Compound  Space group  System  Functional  Remark  Result
Pd4Pt7Sb  C2/m  -  DFT-r2SCAN  -  cell volume per atom 15.5 Å³/atom
Cu3Hg2Ga3Sn4Te16  P-4  temperature: 300  Boltzmann equation in PET-MAD, on a structure that the potential relaxed and DFT didn't  -  MLIP-BTE ⟨κ_lat⟩ at 300 K 1.46 W/m·K; κL along the highest-κL direction (BTE, MLIP, 300 K) 1.69 W/m·K; LTC in the most thermally resistive direction at 300 K from the phonon Boltzmann equation with MLIP force constants 1.34 W/m·K; lattice thermal conductivity anisotropy ratio κ_max/κ_min at 300 K (BTE, machine-learned potential) 1.26; mean lattice contribution to the thermal conductivity at 300 K with all elements monoisotopic (Boltzmann equation, machine-learnt potential) 1.47 W/m·K; MLIP-predicted mean relative line width of the phonon modes at 300 K from the Peierls-Boltzmann equation 1.53 %
K2(OH)Br  P21/m  fluorine at the oxygen position  r2SCAN with HSE06 band edges  -  FWHM at 300 K of the luminescence from hole capture by a centre of charge -1 0.71 eV
α-MoSi2  -  for T = 600 K  DFT-r2SCAN  metallic, and in good metals electrons carry most of the heat; by r2SCAN, their part is 50 W/(m K) at 300 K; the lattice part leaves out scattering by electrons, so may be too high  κph 20 W/m·K; isotopically pure κph 23 W/m·K; lattice thermal conductivity at a grain size of 100 nm 15 W/m·K; thermal diffusivity due to phonons 6.7 mm²/s; heat capacity at constant volume (Cv) 2.97 MJ/(m³ K); specific-heat-weighted anharmonic phonon linewidth in percent of frequency 0.62
Ca2NF  I41/amd  -  DFT-r2SCAN  -  density of states effective mass for electrons 0.40 m_0; effective conduction band density of states (300 K) 6.4e+18 cm^-3; CB1–CB2 separation 0.09 eV; valence-band hole effective mass 1.2 m_0; hole DOS effective mass 1.8 m_0; hole effective density of states (Nv) at 300 K 6.1e+19 cm^-3
(110) Nd5Ga3 surface  I4/mcm  terminated by 2 Nd, with Nd2Ga2 beneath  DFT-r2SCAN  -  work function 3.20 eV
crystalline TaAlC2/amorphous hafnium silicate, with 7 O/nm² at the interface  -  -  DFT-r2SCAN  a learned potential made the glass; this method failed its lab check  effective metal work function 4.164 eV
NiPtSi4  P4/mmm  -  DFT-PBEsol  -  electronic DOS in a window of about ±0.4 eV centered on the Fermi energy 0.307 states/eV per atom
monoclinic HfO2  P21/c  yttrium at the hafnium position  DFT-HSE06  the host may rearrange around Y_Hf(+1)  (+/0) level relative to the valence band maximum 0.25 eV; (+/0) level's depth below the conduction band minimum 5.44 eV
V6C2N  P-3m1  -  DFT-r2SCAN  -  interband contribution to ε2 at 0.5 eV 87; interband contribution to ε2 at 0.75 eV 59; interband contribution to ε2 at 1 eV 44; interband contribution to ε2 at 1.25 eV 37; interband contribution to ε2 at 1.5 eV 31; interband contribution to ε2 at 2 eV 27
NaLi4F6  Cmcm  -  DFT-r2SCAN  -  computed band gap of the insulating spin channel 9.83 eV
Mg2TaN3  C2/c  holes  HSE06 + SOC  -  maximum PF/τ at 600 K with a Seebeck coefficient of at least 100 μV/K in magnitude 9.7 ×10¹⁰ W/(m K² s)